Calculated properties

1. FrCrSe2 (R-3m): PBEsol elastic constant C33 91.40 GPa, elastic constant C44 29.55 GPa, maximum atom-resolved spin moment 3.016 μ_B, Voigt-Reuss-Hill Poisson ratio ν_VRH 0.252, longitudinal sound velocity v_l (polycrystalline) 3.535 km s⁻¹, speed of sound (shear waves, polycrystal) 2.035 km s⁻¹